DFT results

compound; space group; theory; incompressibility [GPa]; shear modulus [GPa]; E [GPa]
ZrTiO2; P-6, #174; r2SCAN meta-GGA; 216; 128; 321